First-principles data

According to r2SCAN, Sr₂PdPt₄In₃ (No. 115) has an energy above hull of 84 meV/atom, a cohesive energy of 4.49 eV/atom, a states at Fermi level of 0.51 per eV per atom, an unenhanced Sommerfeld coefficient of 12.1 mJ/(mol K²), a density of 10.65 g/cm³ and a formation energy with spin-orbit coupling of -0.694 eV/atom.
According to r2SCAN, Cr4Ga (I4/m) has an energy above hull of 0.0 meV/atom, a cohesive energy of 3.42 eV/atom, a states at Fermi level of 0.04 per eV per atom, an unenhanced Sommerfeld coefficient of 0.45 mJ/(mol K²) and a density of 6.96 g/cm³.
According to r2SCAN, ordered YIn₀.₅Al₀.₅ (No. 38) has an energy above hull of 52 meV/atom, a cohesive energy of 4.09 eV/atom, a states at Fermi level of 0.62 per eV per atom, an unenhanced Sommerfeld coefficient of 2.92 mJ/(mol K²) and a density of 4.93 g/cm³.
At the r2SCAN level, Cu2Au6Ga (P42/mnm) shows an energy above hull of 13 meV/atom, a cohesive energy of 3.53 eV/atom, a states at Fermi level of 0.30 per eV per atom, an unenhanced Sommerfeld coefficient of 6.30 mJ/(mol K²), a density of 15.95 g/cm³ and a formation energy with spin-orbit coupling of -0.077 eV/atom.
According to r2SCAN, HfTiNi₂Cu₂Al₂ (No. 115) has an energy above hull of 9 meV/atom, a cohesive energy of 4.92 eV/atom, a states at Fermi level of 0.44 per eV per atom, an unenhanced Sommerfeld coefficient of 8.32 mJ/(mol K²), a density of 8.05 g/cm³ and a formation energy with spin-orbit coupling of -0.505 eV/atom.
According to r2SCAN, Ca₂CuSi₃ (No. 69) has an energy above hull of 0.0 meV/atom, a cohesive energy of 4.25 eV/atom, a states at Fermi level of 0.13 per eV per atom, an unenhanced Sommerfeld coefficient of 1.86 mJ/(mol K²) and a density of 3.12 g/cm³.
According to r2SCAN, Ho₃Mn₃Ga₂Si (No. 189) has an energy above hull of 26 meV/atom, a states at Fermi level of 0.46 per eV per atom, an unenhanced Sommerfeld coefficient of 9.81 mJ/(mol K²), a density of 7.76 g/cm³ and a net moment without 4f moments of 0.00 μB per formula unit.
At the r2SCAN level, HfMn6GaSn5 (P-6m2) shows an energy above hull of 24 meV/atom, a cohesive energy of 3.57 eV/atom, a states at Fermi level of 0.59 per eV per atom, an unenhanced Sommerfeld coefficient of 17.9 mJ/(mol K²), a density of 8.32 g/cm³ and a formation energy with spin-orbit coupling of -0.119 eV/atom.
According to r2SCAN, Y2Hf2Sn2N (I4/mmm) has an energy above hull of 38 meV/atom, a cohesive energy of 5.67 eV/atom, a states at Fermi level of 0.69 per eV per atom, an unenhanced Sommerfeld coefficient of 11.34 mJ/(mol K²), a density of 8.45 g/cm³ and a formation energy with spin-orbit coupling of -1.059 eV/atom.
According to r2SCAN, CaRh6Ge3Si (P-6m2) has an energy above hull of 0.0 meV/atom, a cohesive energy of 5.44 eV/atom, a states at Fermi level of 0.40 per eV per atom, an unenhanced Sommerfeld coefficient of 10.3 mJ/(mol K²) and a density of 9.02 g/cm³.
According to r2SCAN+rVV10, VTeSe (No. 12) has an energy above hull of 99 meV/atom, a cohesive energy of 4.03 eV/atom, a states at Fermi level of 0.40 per eV per atom, an unenhanced Sommerfeld coefficient of 2.79 mJ/(mol K²), a density of 6.01 g/cm³ and a formation energy with spin-orbit coupling of -0.652 eV/atom.
At the r2SCAN level, Y5Ir2Ga (I4/mcm) shows an energy above hull of 33 meV/atom, a cohesive energy of 5.44 eV/atom, a states at Fermi level of 0.86 per eV per atom, an unenhanced Sommerfeld coefficient of 16.16 mJ/(mol K²), a density of 7.60 g/cm³ and a formation energy with spin-orbit coupling of -0.726 eV/atom.
According to r2SCAN, PdGa2 (Fm-3m) has an energy above hull of 20 meV/atom, a cohesive energy of 3.70 eV/atom, a states at Fermi level of 0.35 per eV per atom, an unenhanced Sommerfeld coefficient of 2.49 mJ/(mol K²) and a density of 7.87 g/cm³.
At the r2SCAN level, YbBe2AsP (P3m1) shows an energy above hull of 5 meV/atom, a cohesive energy of 4.00 eV/atom, a states at Fermi level of 0.24 per eV per atom, an unenhanced Sommerfeld coefficient of 2.85 mJ/(mol K²), a density of 6.04 g/cm³ and a formation energy with spin-orbit coupling of -0.821 eV/atom.
According to r2SCAN, CaIr₃Si₂ (No. 74) has an energy above hull of 27 meV/atom, a cohesive energy of 6.35 eV/atom, a states at Fermi level of 0.30 per eV per atom, an unenhanced Sommerfeld coefficient of 4.26 mJ/(mol K²), a density of 11.59 g/cm³ and a formation energy with spin-orbit coupling of -0.857 eV/atom.
At the r2SCAN level, Hf₂Al (No. 194) shows an energy above hull of 37 meV/atom, a cohesive energy of 5.75 eV/atom, a states at Fermi level of 0.77 per eV per atom, an unenhanced Sommerfeld coefficient of 5.43 mJ/(mol K²), a density of 10.77 g/cm³ and a formation energy with spin-orbit coupling of -0.310 eV/atom. In experiments on Hf2Al (I4/mcm), the density is 10.283 g/cm³ (X-ray).
At the r2SCAN level, FePd₁₂Pt₃ (No. 123) shows an energy above hull of 21 meV/atom, a cohesive energy of 4.49 eV/atom, a states at Fermi level of 1.22 per eV per atom, an unenhanced Sommerfeld coefficient of 46.1 mJ/(mol K²), a density of 13.4 g/cm³ and a formation energy with spin-orbit coupling of -0.066 eV/atom.
At the r2SCAN level, LaRe₄GeSi (No. 38) shows an energy above hull of 0.0 meV/atom, a cohesive energy of 6.51 eV/atom, a states at Fermi level of 0.48 per eV per atom, an unenhanced Sommerfeld coefficient of 7.98 mJ/(mol K²), a density of 13.12 g/cm³ and a formation energy with spin-orbit coupling of -0.396 eV/atom.
According to r2SCAN+rVV10, Sr2AgSb (Amm2) has an energy above hull of 101 meV/atom, a cohesive energy of 3.25 eV/atom, a states at Fermi level of 0.13 per eV per atom, an unenhanced Sommerfeld coefficient of 1.20 mJ/(mol K²), a density of 5.19 g/cm³ and a formation energy with spin-orbit coupling of -0.786 eV/atom.
At the r2SCAN level, LaHfIr₂Zn (No. 119) shows an energy above hull of 68 meV/atom, a cohesive energy of 5.96 eV/atom, a states at Fermi level of 0.49 per eV per atom, an unenhanced Sommerfeld coefficient of 5.80 mJ/(mol K²), a density of 12.53 g/cm³ and a formation energy with spin-orbit coupling of -0.750 eV/atom.
According to r2SCAN, MnSc₃Hf₃N₈ (No. 166) has an energy above hull of 49 meV/atom, a cohesive energy of 6.63 eV/atom, a states at Fermi level of 0.11 per eV per atom, an unenhanced Sommerfeld coefficient of 4.1 mJ/(mol K²), a density of 7.93 g/cm³ and a formation energy with spin-orbit coupling of -1.782 eV/atom.
According to r2SCAN, WNi₉Sb₂ (No. 123) has an energy above hull of 68 meV/atom, a cohesive energy of 4.62 eV/atom, a states at Fermi level of 0.84 per eV per atom, an unenhanced Sommerfeld coefficient of 23.8 mJ/(mol K²), a density of 10.73 g/cm³ and a formation energy with spin-orbit coupling of -0.040 eV/atom.
At the r2SCAN level, CeAl (No. 63) shows an energy above hull of 13 meV/atom, a cohesive energy of 4.18 eV/atom, a states at Fermi level of 0.86 per eV per atom, an unenhanced Sommerfeld coefficient of 4.08 mJ/(mol K²) and a density of 5.55 g/cm³. In experiments on it, the density is 5.411 g/cm³ (rhombic, X-ray density).
According to r2SCAN, MoIrZn2 (P4mm) has an energy above hull of 57 meV/atom, a cohesive energy of 4.11 eV/atom, a states at Fermi level of 0.36 per eV per atom, an unenhanced Sommerfeld coefficient of 3.40 mJ/(mol K²), a density of 12.25 g/cm³ and a formation energy with spin-orbit coupling of -0.177 eV/atom.